DFT results

1. AlRh4Sc2Tl (space group P4/mmm): HSEsol C33 286.5 GPa, C44 105.7 GPa, polycrystalline Poisson's ratio ν (Hill average) 0.280, polycrystalline longitudinal elastic wave velocity vl 5.600 km/s, polycrystalline transverse sound velocity 3.094 km/s, θD from the mean sound velocity 413.5 K
2. hexagonal chromium disilicide (10-10)/cubic barium zirconate (100) stack: r2SCAN+rVV10 shortest film–substrate distance 1.83 Å
3. Cs2P3 (space group Fmmm): r2SCAN + SOC (remark: The undoped crystal's own electrons and holes change the coefficient by 10 μV/K or more up to 10¹⁸ per cm³ at 900 K, and the second set's often at heavier doping and lower temperature too. Those values hang on the gap, and on giving electrons and holes the same relaxation time. r2SCAN usually makes a gap too narrow. HSE06 gives these bands a gap of 1.37 eV) intrinsic carrier concentration at 600 K 3.3e+15 cm⁻³, intrinsic carrier concentration at 900 K 2.4e+17 cm⁻³
4. AuSrZn11 (space group P-1), neutral vacant Zn site (Va(Zn)) (next to 1 Au, 1 Sr and 12 Zn), 26-atom supercell: SG4 DOS near EF (about ±0.4 eV) 0.339 states/eV per atom
5. HgSe3Zn2 (space group Cc), antisite Se on the Hg sublattice (Se(Hg)), under the most favorable growth conditions for the defect: r2SCAN+rVV10 with HSE06 band edges (remark: further charges may be stable) formation energy (charge +2, Fermi level at VBM) 1.17 eV, formation energy (charge +1, Fermi level at VBM) 1.24 eV, formation energy (charge 0, Fermi level at VBM) 1.63 eV, formation energy (charge -1, Fermi level at VBM) 3.05 eV, formation energy (charge -2, Fermi level at VBM) 4.37 eV
6. BaO7Pa2Rb2 (space group I4/mmm): r2SCAN meta-GGA calculated bandgap 3.48 eV
7. Br2INa3 (space group Immm): r2SCAN+rVV10 shortest Na–Br bond length 2.93 Å, shortest Na–I bond length 3.05 Å
8. Ir3Al on amorphous Al2O3: r2SCAN with HSE06 band edges (remark: a learned potential made the glass; doubtful) barrier height ΦBp 3.86 eV
9. hexagonal Pt2B(0001)/cubic zinc sulfide (110) stack: r2SCAN+rVV10 (remark: this method failed a lab check: work of separation) interfacial work of separation 1.50 J/m^2
10. Ag2CuPO4 (space group P1): HSE06 + SOC intrinsic carrier concentration at 900 K 1e+16 cm⁻³
11. V9Au2Al (space group Pmmm): r2SCAN meta-GGA smallest vanadium–vanadium separation d_min 2.39 Å, shortest V–Al bond length 2.69 Å, shortest V–Au bond length 2.71 Å
12. BaAu2GeSe3S (space group P1): r2SCAN+rVV10 mean atoms-in-molecules (AIM) charge on Ba 1.54 e, mean atoms-in-molecules (AIM) charge on Au -0.01 e, mean atoms-in-molecules (AIM) charge on Ge 1.10 e, mean atoms-in-molecules (AIM) charge on Se -0.61 e, mean atoms-in-molecules (AIM) charge on S -0.78 e
13. Fe6GaNi5 (space group Immm): r2SCAN meta-GGA relative change in magnetic moment per unit volumetric strain, (dM/M)/(dV/V) 0.51, bulk modulus −V(∂P/∂V) 186 GPa
14. HfSe (space group P63/mmc): DFT (PBEsol) (remark: doubtful) average band velocity magnitude at EF 4.506 10⁵ m/s
15. NaCu2CmF8 (space group I422): r2SCAN+U mean atoms-in-molecules (AIM) charge on Na 0.92 e, mean atoms-in-molecules (AIM) charge on Cu 1.41 e, Bader partial charge averaged over Cm sites 2.36 e, mean atoms-in-molecules (AIM) charge on F -0.76 e
16. Cu2I6Te (space group R-3): r2SCAN+D3(BJ) (remark: without LO-TO splitting) ω_max(Γ) 184 1/cm